Computed values

Calculations on La6Ga5Al (Immm) with r2SCAN meta-GGA yield a formation energy of -0.58 eV/atom.
Calculations on Sr2YMoO6 (C2/m) with r2SCAN+U yield a Sr-site V_zz of -3.45 ×10²¹ V/m², a strontium electric field gradient (EFG) asymmetry parameter of 0.08, a modulus of the strontium nuclear quadrupole coupling e²Qq/h of 25.4 MHz, a position of the highest-frequency peak in the strontium NQR spectrum of 4.24 MHz, an Y-site V_zz of 4.26 ×10²¹ V/m² and an yttrium electric field gradient (EFG) asymmetry parameter of 0.90.
With r2SCAN+U, we obtain for LaCoF5 (C2/c, #15) a bandgap pressure coefficient α_P of -12.0 meV/GPa, a computed bandgap volume deformation potential α_V of 0.95 eV, a computed derivative of the smallest direct gap with respect to ln V of 0.94 eV, a fractional change in magnetic moment per fractional change in volume of 0.02 and a K of 79.4 GPa.
Calculations on SnSiF6 (C2/c) with r2SCAN meta-GGA yield a shortest Si–F bond length of 1.66 Å and a shortest Sn–F bond length of 2.25 Å.